Calculated properties

formula, symmetry, functional, layer thickness between outermost nuclei [Å], layer spacing in the crystal [Å], shortest contact between layers [Å]
InAlSe3, C2/m, r2SCAN+rVV10, 8.45, 10.39, 3.86